[GGA-PBEsol] Zr3TiW2Si4 [Amm2, no. 38]: volume of the unit cell = 323.3 Å³, number of formula units Z = 2
[GGA-PBEsol] CsNaLiSb [R3m]: unit-cell volume (hexagonal axes) = 444.0 Å³, number of formula units Z = 3, volume per atom = 37.00 Å³
[r2SCAN meta-GGA] Cr4Mn2Zn3N3 [C2/c]: cell volume (Z = 4) = 557.3 Å³, volume per atom = 11.61 Å³
[GGA-PBEsol] ordered In0.25Ga0.75As0.75Sb0.25 [R3m, no. 160]: volume of the unit cell (hexagonal axes, 24 atoms) = 612.2 Å³
[AM05] Cd4SeTe3 [Cm, no. 8]: cell volume = 523.2 Å³, number of formula units Z = 2
[r2SCAN+rVV10] BaSrCuGa [R3m, no. 160]: unit-cell volume (hexagonal axes) = 421.1 Å³, number of atoms in the cell = 12, volume per atom = 35.09 Å³
[r2SCAN meta-GGA] NiPd2Te2 [C2, no. 5]: volume of the unit cell = 201.9 Å³, number of formula units Z = 2
[GGA-PBE] Mg2Be2TeSe3 [R3m, no. 160]: volume of the conventional unit cell (hexagonal axes) = 577.4 Å³, number of formula units Z = 3
[r2SCAN+rVV10] RbRhBi3 [I4mm, no. 107]: conventional cell volume (Z = 2) = 293.7 Å³, volume per atom = 29.37 Å³
[r2SCAN+rVV10] M-niobium pentoxide [I4/mmm, no. 139]: volume of the unit cell (112 atoms) = 1581 Å³
[PET-OMat-S (machine-learned potential)] KScO2 [R-3m, no. 166]: unit cell volume (hexagonal axes, Z = 3) = 168.9 Å³, volume per atom = 14.08 Å³
[SevenNet-l3i5 (machine-learned potential)] Mg2Zn2SnSiO8 [C2/m]: unit cell volume = 306.8 Å³, number of formula units Z = 2
[r2SCAN+rVV10+SOC] thallium astatide (TlAt) [Fm-3m, no. 225]: volume of the unit cell (Z = 4) = 347.1 Å³
[GGA-PBE] wurtzite aluminum antimonide [P6_3mc, no. 186]: conventional cell volume (Z = 2) = 121.0 Å³
[PBEsol+D3(BJ)] ordered LaBiO2I1.5Br0.5 [I4mm, no. 107] (remark: doubtful: it relaxed to a cell whose proportions differ from the given one's by over 8%): cell volume V = 541.0 Å³, number of atoms in the cell = 24
[HISS] BaGa2Te4 [Cccm, no. 66]: volume of the conventional unit cell = 997.0 Å³, number of atoms in the cell = 28, volume per atom = 35.61 Å³